Calculated properties

Q: What does r2SCAN meta-GGA give for La3RhSn (Pnma, no. 62)?
A: The net spin moment is 0.05 Bohr magnetons per atom.

Task: estimate the r2SCAN+rVV10 result for C6H18HgMnN4Sb2Se5 (P-1, no. 2).
Answer: net spin moment 0.00 Bohr magnetons per atom

Task: estimate the r2SCAN+rVV10 result for Cs4NpCl7 (C2/m, no. 12).
Answer: net spin moment 0.00 Bohr magnetons per atom

Q: What does DFT (PBE) give for L12 ScPt3 (Pm-3m)?
A: The net spin moment is 0.00 Bohr magnetons per atom.

Task: estimate the r2SCAN meta-GGA result for EuSi2 (I41/amd, no. 141).
Answer: net spin moment 0.00 Bohr magnetons per atom

Q: What does r2SCAN+U give for Y2NiGeO6 (P21/c, no. 14)?
A: The net spin moment is 0.00 Bohr magnetons per atom.

Q: What does r2SCAN+rVV10 give for Pt7Sb (Fm-3m, no. 225)?
A: The net spin moment is 0.00 Bohr magnetons per atom.

Q: What does r2SCAN meta-GGA give for tetragonal LaC2 (I4/mmm)?
A: The net spin moment is 0.00 Bohr magnetons per atom.

Task: estimate the r2SCAN meta-GGA result for CaTiSe2 (P21/m).
Answer: net spin moment 0.00 Bohr magnetons per atom

Q: What does r2SCAN meta-GGA give for HgGaTe2 (R-3m, no. 166)?
A: The net spin moment is 0.00 Bohr magnetons per atom.

Task: estimate the DFT (PBEsol) result for ScCo2Cd (C2/m, no. 12).
Answer: net spin moment 0.18 Bohr magnetons per atom

Task: estimate the HSE06+D3 result for TiW2O7 (C2/c).
Answer: net spin moment 0.20 Bohr magnetons per atom

Q: What does HSE06 hybrid DFT give for Na7Pr16CuGeRu7O48 (P-1, no. 2) (remark: 4f moments left out; the magnetic order is undecided)?
A: The net spin moment is 0.03 Bohr magnetons per atom.

Q: What does HSE06 hybrid DFT give for Bi2Ga4O9 (Pbam, no. 55)?
A: The net spin moment is 0.00 Bohr magnetons per atom.

Task: estimate the r2SCAN meta-GGA result for MnPt14Cu (P4/mmm, no. 123).
Answer: net spin moment 0.00 Bohr magnetons per atom

Task: estimate the r2SCAN+rVV10 result for KYPaS4 (Imma, no. 74).
Answer: net spin moment 0.14 Bohr magnetons per atom

Q: What does r2SCAN meta-GGA give for LaRh4O8 (R-3m)?
A: The net spin moment is 0.08 Bohr magnetons per atom.

Task: estimate the r2SCAN+U result for orthorhombic LaFeO3 (Pnma, no. 62).
Answer: net spin moment 0.00 Bohr magnetons per atom
Experiment gives it a saturation moment per atom of 0.0088 μB (orthorhombic perovskite, single crystal, in a saturating field, weak ferromagnetic moment of canted antiferromagnet).

Task: estimate the r2SCAN+rVV10 result for Cs4PaNp3S12 (Im-3m, no. 229).
Answer: net spin moment 0.30 Bohr magnetons per atom

Task: estimate the rev-vdW-DF2 result for FeV2Se5 (Cmcm, no. 63) (remark: the magnetic order is undecided).
Answer: net spin moment 0.08 Bohr magnetons per atom

Q: What does r2SCAN+U give for Ba3U2NpO9 (C2/m)?
A: The net spin moment is 0.00 Bohr magnetons per atom.

Task: estimate the HISS result for SrNdPd2As2 (Imm2, no. 44).
Answer: net spin moment 0.50 Bohr magnetons per atom

Task: estimate the r2SCAN meta-GGA result for Pd6Zn (R-3m, no. 166).
Answer: net spin moment 0.00 Bohr magnetons per atom

Task: estimate the r2SCAN meta-GGA result for Hf5TaCo6 (Immm, no. 71).
Answer: net spin moment 0.56 Bohr magnetons per atom

Q: What does r2SCAN+U+rVV10 give for RbWBr6 (C2/c, no. 15)?
A: The net spin moment is 0.12 Bohr magnetons per atom.

Q: What does DFT (PBEsol) give for PuGe (Pnma, no. 62) (under biaxial strain of +1% in the (100) plane)?
A: The net spin moment is 2.91 Bohr magnetons per atom.

Q: What does r2SCAN meta-GGA give for Ba12Cu5In (Immm, no. 71)?
A: The net spin moment is 0.03 Bohr magnetons per atom.

Task: estimate the r2SCAN+rVV10 result for K6CdTe4 (P63mc, no. 186).
Answer: net spin moment 0.00 Bohr magnetons per atom

Task: estimate the r2SCAN+D3(BJ) result for Nb2SnVS8 (Pmm2, no. 25) (remark: doubtful).
Answer: net spin moment 0.21 Bohr magnetons per atom

Task: estimate the DFT (PBEsol) result for Fe2CoPtNi2 (P4mm, no. 99).
Answer: net spin moment 1.43 Bohr magnetons per atom

Task: estimate the r2SCAN meta-GGA result for RbKCdSn (Pmmn, no. 59).
Answer: net spin moment 0.00 Bohr magnetons per atom

Q: What does r2SCAN+rVV10 give for LaAg3SnO5 (P21)?
A: The net spin moment is 0.00 Bohr magnetons per atom.